First-principles data

* hexagonal CuPdSr2P2 (space group P-6m2): r2SCAN energy above the convex hull 0.0 meV/atom, cohesive energy Ec 4.10 eV atom⁻¹, total DOS at the Fermi energy 0.19 per eV per atom, γ_bare 2.76 mJ/(mol K²), density ρ 5.26 g/cm^3
* FePd5Cu4 (space group P4/mmm): r2SCAN energy above the convex hull 14 meV/atom, cohesive energy Ec 4.22 eV atom⁻¹, total DOS at the Fermi energy 0.36 per eV per atom, γ_bare 8.6 mJ/(mol K²), density ρ 10.47 g/cm^3
* VW2Pt8 (space group C2/m): r2SCAN energy above the convex hull 60 meV/atom, cohesive energy Ec 6.34 eV atom⁻¹, total DOS at the Fermi energy 0.88 per eV per atom, γ_bare 22.9 mJ/(mol K²), density ρ 19.76 g/cm^3, formation enthalpy with spin-orbit coupling -0.317 eV atom⁻¹
* Sr2Cu4SbAs3 (space group P-4m2): r2SCAN energy above the convex hull 17 meV/atom, cohesive energy Ec 3.60 eV atom⁻¹, total DOS at the Fermi energy 0.29 per eV per atom, γ_bare 6.8 mJ/(mol K²), density ρ 6.60 g/cm^3, formation enthalpy with spin-orbit coupling -0.570 eV atom⁻¹
* monoclinic La4AsTe2Se (space group P2/m): r2SCAN+rVV10 energy above the convex hull 0.0 meV/atom, cohesive energy Ec 5.45 eV atom⁻¹, total DOS at the Fermi energy 0.46 per eV per atom, γ_bare 8.80 mJ/(mol K²), density ρ 6.41 g/cm^3, formation enthalpy with spin-orbit coupling -1.986 eV atom⁻¹
* Ba2CaCu4O8 (space group Cmmm): r2SCAN energy above the convex hull 30 meV/atom, cohesive energy Ec 4.65 eV atom⁻¹, total DOS at the Fermi energy 0.23 per eV per atom, γ_bare 8.1 mJ/(mol K²), density ρ 5.76 g/cm^3
* YCoBr (space group P-3m1): r2SCAN+rVV10 energy above the convex hull 0.0 meV/atom, cohesive energy Ec 4.71 eV atom⁻¹, total DOS at the Fermi energy 0.27 per eV per atom, γ_bare 1.89 mJ/(mol K²), density ρ 5.33 g/cm^3
* monoclinic Zn8HfSc2 (space group C2/m): r2SCAN energy above the convex hull 81 meV/atom, cohesive energy Ec 2.64 eV atom⁻¹, total DOS at the Fermi energy 0.43 per eV per atom, γ_bare 11.1 mJ/(mol K²), density ρ 7.40 g/cm^3, formation enthalpy with spin-orbit coupling -0.258 eV atom⁻¹
* hexagonal In3Ag2CuMg3 (space group P-62m): r2SCAN energy above the convex hull 0.0 meV/atom, cohesive energy Ec 2.60 eV atom⁻¹, total DOS at the Fermi energy 0.29 per eV per atom, γ_bare 6.12 mJ/(mol K²), density ρ 6.60 g/cm^3
* monoclinic Au4Ca3P2 (space group C2/m): r2SCAN energy above the convex hull 15 meV/atom, cohesive energy Ec 3.88 eV atom⁻¹, total DOS at the Fermi energy 0.17 per eV per atom, γ_bare 3.60 mJ/(mol K²), density ρ 8.37 g/cm^3, formation enthalpy with spin-orbit coupling -0.926 eV atom⁻¹
* Zr2RuPd (space group P4/mmm): r2SCAN energy above the convex hull 62 meV/atom, cohesive energy Ec 6.08 eV atom⁻¹, total DOS at the Fermi energy 0.79 per eV per atom, γ_bare 7.48 mJ/(mol K²), density ρ 9.02 g/cm^3
* tetragonal SnCoLa2Ca (space group P4/mmm): r2SCAN energy above the convex hull 128 meV/atom, cohesive energy Ec 3.95 eV atom⁻¹, total DOS at the Fermi energy 0.51 per eV per atom, γ_bare 6.00 mJ/(mol K²), density ρ 5.73 g/cm^3, formation enthalpy with spin-orbit coupling -0.361 eV atom⁻¹
* tetragonal Co6FeMo (space group P4/mmm): r2SCAN energy above the convex hull 189 meV/atom, cohesive energy Ec 4.70 eV atom⁻¹, total DOS at the Fermi energy 0.95 per eV per atom, γ_bare 17.92 mJ/(mol K²), density ρ 9.36 g/cm^3
* orthorhombic Pt2Pd3Fe (space group Cmmm): r2SCAN energy above the convex hull 0.0 meV/atom, cohesive energy Ec 4.91 eV atom⁻¹, total DOS at the Fermi energy 0.71 per eV per atom, γ_bare 9.96 mJ/(mol K²), density ρ 14.45 g/cm^3, formation enthalpy with spin-orbit coupling -0.180 eV atom⁻¹
* hexagonal LuEuGe4N7 (space group P6_3mc): r2SCAN energy above the convex hull 0.0 meV/atom, cohesive energy Ec 4.96 eV atom⁻¹, total DOS at the Fermi energy 0.05 per eV per atom, γ_bare 1.6 mJ/(mol K²), density ρ 7.02 g/cm^3
* tetragonal Bi4Pd3CaSr2 (space group P-4m2): r2SCAN+rVV10 energy above the convex hull 76 meV/atom, cohesive energy Ec 3.66 eV atom⁻¹, total DOS at the Fermi energy 0.51 per eV per atom, γ_bare 11.9 mJ/(mol K²), density ρ 8.39 g/cm^3, formation enthalpy with spin-orbit coupling -0.671 eV atom⁻¹